Calculated properties

## La4GaTeS2 in P2/m
r2SCAN+rVV10 results
cell volume V (Z = 1): 230.6 Å³

## NaLiBa2P2 in P-62m, No. 189
PET-OMat-S (machine-learned potential) results
conventional cell volume: 497.3 Å³
number of formula units Z: 3